Computed values

With r2SCAN+rVV10, we obtain for ammonium tetraborohydridoaluminate (space group No. 70) (remark: without LO-TO splitting) a highest zone-center phonon of 3324 cm-1.

Calculations on ordered Ca4NSbTe0.5Se0.5 (space group No. 38) with MACE-MPA-0 (machine-learned potential) yield a lowest optical phonon at the zone centre (negative if imaginary) of 71.49 cm⁻¹.

With DFT-r2SCAN, we obtain for Zr3Cu2Al (space group P4/mmm) a quadrupole coupling size (Al) of 8.65 MHz and a highest NQR line (Al) of 2.60 MHz.

Calculations on K2UBr6 (space group No. 162) with r2SCAN+rVV10 yield a site moments (U) of 1.96 μB.

Calculations on P on the Se site (site 3 of 3) in titanium triselenide (space group No. 11) (1 in 24) with GFN1-xTB (tight binding) yield a calculated widest gap near the Fermi level of 0.215 eV and a calculated gap between filled and empty levels of 0.000 eV.

Calculations on TbMg (110)/CdF2 (110) with r2SCAN+rVV10 yield a shortest distance across of 1.98 Å and an interface dipole of 0.0307 eV.

With r2SCAN+rVV10, we obtain for dicesium plutonyl tetrachloride (space group No. 12) a bulk over shear modulus of 2.41, a longitudinal sound speed of 2.50 km/s, a transverse sound speed of 1.29 km/s, a mean sound speed of 1.45 km/s, a Debye temperature of 141 K and a minimum lattice thermal conductivity of 0.31 W/(m K).

Calculations on La on the Hg site in Na2HgO2 (space group No. 139) (in the growth that favours it most) with r2SCAN with HSE06 band edges (remark: further charges may be stable) yield a formation energy with Fermi level in mid gap of 2.59 eV.